Calculations on Ta₃Mo₂Bi₂ [I4/mmm] with r²SCAN yield a density of 12.89 g/cm³, an energy relative to competing phases of 75 meV atom⁻¹, an E_coh per atom of 5.72 eV per atom and a total DOS at the Fermi energy of 0.43 per eV per atom.

With r2SCAN+rVV10, we obtain for KIn₃I₈ [C2/m] a main component Vzz of the EFG tensor at K of -1.18 ×10²¹ V/m², an asymmetry parameter η of the K EFG tensor of 0.30, an abs(CQ) for K of 1.72 MHz and a position of the highest-frequency peak in the potassium NQR spectrum of 0.873 MHz.

With HSE, we obtain for Pd₆CuAu₂Zn₃ [Cmmm] (at 20 GPa) a lowest ω_opt(Γ) (< 0 if imaginary) of 87.71 1/cm.

With r²SCAN, we obtain for Rb4IrO4 [C2/m] a n(Rb 4p) per atom summed over filled states of 5.9, a rubidium 4p band centre (filled states only, valence band top at zero) of -11.47 eV, a n(Ir 5d) per atom summed over filled states of 6.7, an iridium 5d band centre (filled states only, valence band top at zero) of -3.82 eV, a n(O 2p) per atom summed over filled states of 5.1 and an oxygen 2p band centre (filled states only, valence band top at zero) of -2.91 eV.

With r2SCAN+U, we obtain for MnGe(BO₃)₂ [R-3] (temperature: 600 K) a median mean free path Λ of thermal energy carriers of 17 nm, a median speed of heat-carrying phonons of 4.2 km s⁻¹ and a median τ of heat-carrying phonons of 3.8 ps.

With r2SCAN with HSE06 band edges, we obtain for V_F in SrCaNF [R3m] (optimal growth conditions for forming the defect) an energy of formation for net charge +1 with the electron chemical potential at the VBM of -1.04 eV and an energy of formation for net charge -1 with the electron chemical potential at the VBM of 2.53 eV.

With GGA-PBEsol, we obtain for MgCdPtO₄ [Imma] (remark: doubtful) a mean clamped-ion dielectric constant of 5.499 and a directionally averaged long-wavelength refractive index of 2.345.

With r²SCAN, we obtain for AcGeIrO₆ [P-31c] a mean atoms-in-molecules (AIM) charge on Ac of 2.43 e, a mean atoms-in-molecules (AIM) charge on Ge of 2.50 e, a mean atoms-in-molecules (AIM) charge on Ir of 2.06 e and a mean atoms-in-molecules (AIM) charge on O of -1.17 e.